formula	symmetry	theory	result
CTe3O	Cm	rev-vdW-DF2	volume of the conventional unit cell 444.7 Å³; number of formula units Z 4
ordered Cd0.6Mg0.4Se	R3m	r²SCAN	unit cell volume (hexagonal axes) 834.8 Å³; number of atoms in the cell 30; volume per atom 27.83 Å³